Simulation summary

Sr2PdCuIn4 (space group Amm2) by r²SCAN (remark: metallic, and in good metals electrons carry most of the heat) -> Pugh's ratio B/G 1.83, longitudinal sound velocity v$_{L}$ 3.52 km/s, transverse sound velocity 1.98 km/s, average sound velocity 2.20 km/s, Debye temperature (Θ$_{D}$) 225 K, minimal lattice thermal conductivity (k$_{min}$) 0.49 W/m·K
Te$_{2}$O$_{3}$F$_{3}$ (space group R-3, #148) by r²SCAN+rVV10 -> m$_{e}$* (∥ ab) 1.7 m_0, electron effective mass m$_{e}$* along the c direction 1.6 m_0